## trigonal CoGa3Li2Ni6 in #164
DFT (r2SCAN) results
total magnetic moment per formula unit: 3.56 μB

## tetragonal InMn2Pt9 in #123
DFT (r2SCAN) results
total magnetic moment per formula unit: 9.17 μB

## Heusler Co2FeGe
DFT (LDA) results
total magnetic moment per formula unit: 4.89 μB

## LiCuAl2S4 in Pmn21
DFT (r2SCAN) results
total magnetic moment per formula unit: 0.00 μB